crystal & symmetry & method & result \\
\hline
Cs3PuO4(OH)2·3H2O & C2/c & r²SCAN & one-dimensional r.m.s. amplitude of vibration of cesium atoms at 0 K 0.049 Å; one-dimensional r.m.s. amplitude of vibration of plutonium atoms at 0 K 0.033 Å; one-dimensional r.m.s. amplitude of vibration of oxygen atoms at 0 K 0.075 Å; one-dimensional r.m.s. amplitude of vibration of hydrogen atoms at 0 K 0.139 Å \\
LiErO2 & P21/c & r²SCAN & one-dimensional r.m.s. amplitude of vibration of lithium atoms at 0 K 0.091 Å; one-dimensional r.m.s. amplitude of vibration of erbium atoms at 0 K 0.029 Å; one-dimensional r.m.s. amplitude of vibration of oxygen atoms at 0 K 0.056 Å \\
Rb2Sn2O3 & R-3m & r²SCAN & one-dimensional r.m.s. amplitude of vibration of rubidium atoms at 0 K 0.052 Å; one-dimensional r.m.s. amplitude of vibration of tin atoms at 0 K 0.039 Å; one-dimensional r.m.s. amplitude of vibration of oxygen atoms at 0 K 0.076 Å \\
Cu2MnSiS4 & Pmn21 & r²SCAN & one-dimensional r.m.s. amplitude of vibration of copper atoms at 0 K 0.053 Å; one-dimensional r.m.s. amplitude of vibration of manganese atoms at 0 K 0.052 Å; one-dimensional r.m.s. amplitude of vibration of silicon atoms at 0 K 0.048 Å; one-dimensional r.m.s. amplitude of vibration of sulfur atoms at 0 K 0.050 Å \\